Calculated properties

At the r2SCAN meta-GGA level, an Ir2NaB2(001) slab (I4/mmm) shows a γ_surf of 0.5 J/m2. At the PET-OMAD-S (machine-learned potential) level, the (11-20) surface of In2Ga2P3As (R3m) (10.2 Å film) shows a γ_surf of 0.6 J/m2.